[r2SCAN+U] NaHoNiWO6 (space group P21): rms displacement of O along the a axis at 298 K = 0.078 Å, rms displacement of O along the b axis at 298 K = 0.078 Å, u_rms,∥c(O, 298 K) = 0.078 Å
[r2SCAN+rVV10] BaAgBiS3 (space group P21/m): E_hull = 22 meV per atom, E_coh = 3.92 eV atom⁻¹, mass density = 5.89 g/cm³, ΔEf with SOC = -0.999 eV atom⁻¹
[r2SCAN+rVV10] RbNa2YI6 (space group C2): computed E_gap = 3.57 eV
[r2SCAN with HSE06 band edges] Hf3O3N2 (space group Cmcm), aluminum incorporated on the hafnium sublattice, direct coordinates 0 0.19 0.25, Wyckoff symbol 4c (remark: further charges may be stable): zero-phonon energy for electron capture at a centre of charge 0 = 3.91 eV, lattice relaxation energy for electron capture by the 0 charge state = 0.88 eV, mean phonon energy Eph for capture of an electron by the 0 charge state = 61 meV, lower bound on the Huang–Rhys factor S for electron capture in charge state 0 = 14.3, classical electron capture barrier ΔEb (initial charge 0) = 2.64 eV, photoluminescence peak energy for radiative recombination of a conduction-band electron with the defect in charge state 0 = 3.04 eV
[r2SCAN+rVV10] Ba4In2Se2S5 (space group P4/mbm), for T = 600 K: lattice contribution to the thermal conductivity along a within one grain of size 100 nm = 0.65 W m⁻¹ K⁻¹, lattice thermal conductivity along the b axis within a single 100 nm grain = 0.65 W m⁻¹ K⁻¹, intragrain lattice thermal conductivity along c for a grain size of 100 nm = 0.63 W m⁻¹ K⁻¹
[HSE06] BiMnSe2Cl (space group C2/m): computed lowest direct bandgap = 2.02 eV, computed band gap with SOC = 1.41 eV
[r2SCAN] VMo2Mn5B2 (space group P4/mbm): worst-axis resistivity scaling figure of merit ρ0 × λ = 23.5 ×10⁻¹⁶ Ω m², spin polarisation of the current = -3 %
[r2SCAN] ScTiS (space group P4/nmm): PDOS(EF) of scandium 3d orbitals per eV per atom of Sc = 0.23, PDOS(EF) of titanium 3d orbitals per eV per atom of Ti = 0.36, PDOS(EF) of sulfur 3p orbitals per eV per atom of S = 0.024
[r2SCAN] Yb (space group P63/mmc) (remark: elastically unstable): single-crystal elastic constant C11 = 25.1 GPa, single-crystal elastic constant C12 = 27.7 GPa, single-crystal elastic constant C13 = 3.0 GPa, single-crystal elastic constant C33 = 55.9 GPa, single-crystal elastic constant C44 = 8.3 GPa
[r2SCAN] Sc2Se3 (space group R-3c): ΔEf = -1.92 eV atom⁻¹
[r2SCAN] Ta6V3Co3C2 (space group Imm2): computed band gap with SOC = 0.00 eV
[HSE06] Aurivillius-phase CaBi4Ti4O15 (space group Cmc21): computed E_gap = 3.95 eV [measured: band gap = 3.36 eV]